PET-MAD-S 1.6 (machine-learned potential) gives body-centered cubic Li ((001) in-plane biaxial strain of -3%) an energy relative to the unstrained cell of 0.253 meV/atom and a mean in-plane stress, positive in tension of 0.029 GPa.

r²SCAN gives cubic AlP (+1.2% shear deformation between [110] and [001]) an energy relative to the unstrained cell of 0.620 meV/atom and a shear stress of 0.810 GPa.